BeMoO4 (beryllium molybdate) [I-4, tetragonal] by SevenNet-0 (machine-learned potential) => wavenumber of the lowest-lying optical phonon at the Brillouin zone centre (negative if imaginary) 18.62 1/cm
ordered Cs0.5Rb0.5Te [P4/mmm, tetragonal] by r2SCAN meta-GGA => crystallographic density Dx 4.50 g/cm3, formation energy with respect to competing phases 35 meV per atom, cohesive energy 2.51 eV/atom
MgFeO2 [I41/a], start: HSE06 by G₀W₀@HSE06 => bandgap from single-shot GW on top of HSE06 3.12 eV, smallest same-spin direct gap from G0W0 on top of HSE06 3.25 eV, CBM spin splitting ΔE_CBM (G₀W₀/HSE06) 0.00 eV, VBM spin splitting (G0W0, HSE06 starting point) 1.70 eV
CdF2 [P-3m1] by r2SCAN+rVV10 => G 19 GPa, elastic modulus 49 GPa [experiment: CdF2 (Fm-3m): shear modulus = 33 GPa]
ordered inverse spinel magnesium orthostannate [P4122, tetragonal] by HSE06 hybrid DFT => formation energy per atom -2.3 eV/atom
Li3CrN3 [C2221, orthorhombic] by r2SCAN meta-GGA => crystallographic density Dx 2.75 g/cm3, formation energy with respect to competing phases 131 meV per atom, cohesive energy 3.84 eV/atom
Sr4Sb2O [I4mm] by r2SCAN, of the electrons alone, at long wavelengths => real part of the refractive index 2.674, optical birefringence 0.084
TaV2N3 [P-6m2, hexagonal] by DFT (PBEsol) => G_VRH 260.4 GPa, E_VRH 626.8 GPa, C11 650.1 GPa, C12 198.8 GPa, C13 147.1 GPa, C33 903.1 GPa